3R-ZrCl2, n-type conduction by r2SCAN + spin-orbit coupling (remark: The undoped crystal's own electrons and holes change the coefficient by 10 μV/K or more up to 10¹⁹ per cm³ at 900 K, and the second set's often at heavier doping and lower temperature too. Those values hang on the gap, and on giving electrons and holes the same relaxation time. r2SCAN usually makes a gap too narrow. HSE06 gives these bands a gap of 1.36 eV) → thermoelectric power at 300 K and a carrier density of 1e+18 cm⁻³ -618 μV K⁻¹, thermoelectric power at 300 K and a carrier density of 1e+19 cm⁻³ -421 μV K⁻¹, thermoelectric power at 300 K and a carrier density of 1e+20 cm⁻³ -232 μV K⁻¹, thermoelectric power at 300 K and a carrier density of 1e+21 cm⁻³ -81 μV K⁻¹
monoclinic YMoN3 in C2/c, n-type conduction by r2SCAN + spin-orbit coupling → thermoelectric power at 300 K and a carrier density of 1e+18 cm⁻³ -636 μV K⁻¹, thermoelectric power at 300 K and a carrier density of 1e+19 cm⁻³ -439 μV K⁻¹, thermoelectric power at 300 K and a carrier density of 1e+20 cm⁻³ -251 μV K⁻¹, thermoelectric power at 300 K and a carrier density of 1e+21 cm⁻³ -103 μV K⁻¹
calcium-ferrite-type CaGa2O4 in Pnma, holes by HSE06 + spin-orbit coupling → thermoelectric power at 300 K and a carrier density of 1e+18 cm⁻³ 756 μV K⁻¹, thermoelectric power at 300 K and a carrier density of 1e+19 cm⁻³ 558 μV K⁻¹, thermoelectric power at 300 K and a carrier density of 1e+20 cm⁻³ 359 μV K⁻¹, thermoelectric power at 300 K and a carrier density of 1e+21 cm⁻³ 161 μV K⁻¹
cubic CdZrF6 in Fm-3m, n-type conduction by r2SCAN + spin-orbit coupling → thermoelectric power at 300 K and a carrier density of 1e+18 cm⁻³ -447 μV K⁻¹, thermoelectric power at 300 K and a carrier density of 1e+19 cm⁻³ -253 μV K⁻¹, thermoelectric power at 300 K and a carrier density of 1e+20 cm⁻³ -91 μV K⁻¹, thermoelectric power at 300 K and a carrier density of 1e+21 cm⁻³ -18 μV K⁻¹
tetragonal Cs3ZnCl5 in I4/mcm, p-type conduction by HSE06 + spin-orbit coupling (remark: The holes are so heavy that they may hop rather than move in bands, which the calculation assumes) → thermoelectric power at 300 K and a carrier density of 1e+18 cm⁻³ 762 μV K⁻¹, thermoelectric power at 300 K and a carrier density of 1e+19 cm⁻³ 563 μV K⁻¹, thermoelectric power at 300 K and a carrier density of 1e+20 cm⁻³ 366 μV K⁻¹, thermoelectric power at 300 K and a carrier density of 1e+21 cm⁻³ 168 μV K⁻¹
tetragonal Mg2ZnCrN4 in I-42m, p-type conduction by HSE06 + spin-orbit coupling → thermoelectric power at 300 K and a carrier density of 1e+18 cm⁻³ 710 μV K⁻¹, thermoelectric power at 300 K and a carrier density of 1e+19 cm⁻³ 512 μV K⁻¹, thermoelectric power at 300 K and a carrier density of 1e+20 cm⁻³ 316 μV K⁻¹, thermoelectric power at 300 K and a carrier density of 1e+21 cm⁻³ 133 μV K⁻¹
tetragonal SrHfO3 in P4/mbm, p-type conduction by HSE06 + spin-orbit coupling → thermoelectric power at 300 K and a carrier density of 1e+18 cm⁻³ 648 μV K⁻¹, thermoelectric power at 300 K and a carrier density of 1e+19 cm⁻³ 451 μV K⁻¹, thermoelectric power at 300 K and a carrier density of 1e+20 cm⁻³ 259 μV K⁻¹, thermoelectric power at 300 K and a carrier density of 1e+21 cm⁻³ 109 μV K⁻¹
trigonal Ca3SeS2 in P-3m1, p-type conduction by r2SCAN + spin-orbit coupling → thermoelectric power at 300 K and a carrier density of 1e+18 cm⁻³ 456 μV K⁻¹, thermoelectric power at 300 K and a carrier density of 1e+19 cm⁻³ 265 μV K⁻¹, thermoelectric power at 300 K and a carrier density of 1e+20 cm⁻³ 121 μV K⁻¹, thermoelectric power at 300 K and a carrier density of 1e+21 cm⁻³ 40 μV K⁻¹